Calculated properties

Compound & Space group & Theory & Result \\
\hline
chalcopyrite BeSiAs$_2$ & - & r²SCAN & cell volume V (16 atoms) 303.4 Å³ \\
RbTlTeSe$_4$ & Cm & r²SCAN & unit-cell volume 444.4 Å³; number of atoms in the cell 14 \\
Fe$_2$CuAl$_2$Ga & I4/mmm & PBEsol & unit cell volume (24 atoms) 286.3 Å³; volume per atom 11.93 Å³ \\
YSc2Al2N5 & I4/mmm & HSE06 & unit-cell volume (Z = 2) 221.1 Å³ \\
Zr$_2$AlC & R-3m & PBEsol & cell volume (hexagonal axes, 12 atoms) 202.9 Å³ \\
Pt$_5$GaAs & P4/mmm & TPSS & volume of the conventional unit cell 110.8 Å³; number of atoms in the cell 7 \\
B$_8$N$_7$Sb & Fmm2 & LDA & unit cell volume (64 atoms) 653.4 Å³ \\
Sc3N2 & R-3m & r²SCAN & cell volume (hexagonal axes, Z = 3) 213.6 Å³; volume per atom 14.24 Å³ \\